First-principles data

r2SCAN meta-GGA gives La5IrAg2 (Pbam, orthorhombic) a colour CIELAB (L*) of 80, a colour CIELAB (a*) of 0.00, a colour CIELAB (b*) of 18 and a colour CIELAB (C*) of 18.